[r²SCAN] Th7Rh3 (P63mc, no. 186): density = 11.76 g/cm³, energy above competing phases = -1 meV/atom, cohesive energy = 6.40 eV/atom, states at Fermi level = 1.04 per eV per atom [measured: density = 11.5 g/cm³ (D10_2, pycnometry)]
[r2SCAN+rVV10] Sc2VTe4 (Cm): density = 5.63 g/cm³, energy above competing phases = 11 meV/atom, cohesive energy = 4.54 eV/atom
[r2SCAN+rVV10] Tl2SeCl4 (P4/mmm): density = 4.93 g/cm³, cohesive energy = 2.66 eV/atom
[vdW-DF3-opt2] La3Te2I2 (R-3m, no. 166): density = 6.03 g/cm³, states at Fermi level = 0.809 per eV per atom
[r²SCAN] tin selenide (I41/amd, no. 141): density = 5.99 g/cm³, energy above competing phases = 25 meV/atom, cohesive energy = 3.32 eV/atom [measured: SnSe (Pnma): cohesive energy = 619 kJ/mol (heats of formation); SnSe (orthorhombic distorted rock salt, Pnma): density = 6.18 g/cm³ (300 K)]
[r²SCAN] LuTiB4 (P6/mmm, no. 191): density = 7.58 g/cm³, energy above competing phases = 15 meV/atom, cohesive energy = 6.56 eV/atom, states at Fermi level = 0.22 per eV per atom
[r²SCAN] LiYB4 (Cmmm, no. 65): density = 3.77 g/cm³, energy above competing phases = 99 meV/atom, cohesive energy = 5.53 eV/atom, states at Fermi level = 0.29 per eV per atom
[r²SCAN] sodium carbide (Pnma, no. 62): density = 1.78 g/cm³, cohesive energy = 4.20 eV/atom [measured: Na2C2 (I41/acd): density = 1.58 g/cm³ (288 K)]
[r2SCAN+rVV10] defect chalcopyrite mercury thiogallate: density = 4.96 g/cm³, energy above competing phases = -26 meV/atom, cohesive energy = 3.41 eV/atom [measured: density = 5 g/cm³ (defect chalcopyrite)]
[r²SCAN] CoS (P42/mmc): density = 4.61 g/cm³, cohesive energy = 4.05 eV/atom, states at Fermi level = 0.74 per eV per atom [measured: CoS (P63/mmc): density = 5.95 g/cm³, cohesive energy = 805 kJ/mol (heats of formation)]
[GGA-PBE] La2Ni3Rh (R-3m): density = 8.94 g/cm³, energy above competing phases = 17 meV/atom, cohesive energy = 5.18 eV/atom, states at Fermi level = 0.77 per eV per atom
[r²SCAN] La2Hf2Ta2N5 (R3m, no. 160): density = 11.55 g/cm³, energy above competing phases = 61 meV/atom, cohesive energy = 7.01 eV/atom, states at Fermi level = 0.36 per eV per atom
[r2SCAN+rVV10] Cs2LiBi (Cmcm, no. 63): density = 4.49 g/cm³, energy above competing phases = 2 meV/atom, cohesive energy = 2.01 eV/atom
[r2SCAN+rVV10] Tl3SbS3 (R3m, no. 160): density = 7.13 g/cm³, cohesive energy = 3.15 eV/atom
[r²SCAN] Mg2ZrC2 (P-3m1, no. 164): density = 4.12 g/cm³, energy above competing phases = 261 meV/atom, cohesive energy = 5.01 eV/atom
[r2SCAN+rVV10] Au2(SO4)3 (Cc, no. 9): density = 3.65 g/cm³, energy above competing phases = 26 meV/atom, cohesive energy = 3.92 eV/atom
[r²SCAN] Ti3RuC3 (P4/mmm, no. 123): density = 6.07 g/cm³, cohesive energy = 6.89 eV/atom, states at Fermi level = 0.44 per eV per atom
[r2SCAN+rVV10] barium monosilicide (Cmcm, no. 63): density = 4.42 g/cm³, energy above competing phases = -27 meV/atom, cohesive energy = 4.08 eV/atom, states at Fermi level = 0.25 per eV per atom [measured: density = 4.433 g/cm³ (X-ray)]
[r2SCAN+rVV10] HgGeSe3 (C222): density = 6.23 g/cm³, energy above competing phases = 29 meV/atom, cohesive energy = 2.84 eV/atom
[r²SCAN] Sr2RuH4 (I4/mmm): density = 4.43 g/cm³, energy above competing phases = 71 meV/atom, cohesive energy = 3.28 eV/atom
[GGA-PBE] Rb2LiScF6 (Fm-3m, no. 225): density = 3.68 g/cm³, energy above competing phases = 3 meV/atom, cohesive energy = 4.74 eV/atom
[r2SCAN+rVV10] CrH(NH2)2 (Cmcm): density = 1.92 g/cm³, energy above competing phases = 46 meV/atom, cohesive energy = 3.50 eV/atom
[r2SCAN+U] FeMoO4Br (P4/nmm, no. 129): density = 3.82 g/cm³
[GGA-PBE] NaLi2AgS2 (Ibam, no. 72): density = 3.00 g/cm³, energy above competing phases = 1 meV/atom, cohesive energy = 3.15 eV/atom